| Crystal | System | Functional | Density of states within about 0.2 eV of the Fermi energy [states/eV per atom] | Average vF [10⁵ m/s] |
|---|---|---|---|---|
| B2 InTe | at 3 gigapascals | DFT (LDA) | 0.622 | 8.366 |